InSb2ScSe6 (space group Pm) by HSE06+D3(BJ) => conventional cell volume (10 atoms) 249.2 Å³, volume per atom 24.92 Å³